First-principles data

When trigonal Rb3Li2ZnF9 (space group P-3m1) is calculated with DFT-r2SCAN, the spectral position of the reflectivity minimum is 670 nm and the dip reflectivity R_dip is 1 %.
When orthorhombic Mg3Zn2In (space group Cmmm) is calculated with DFT-r2SCAN, the spectral position of the reflectivity minimum is 560 nm and the dip reflectivity R_dip is 70 %.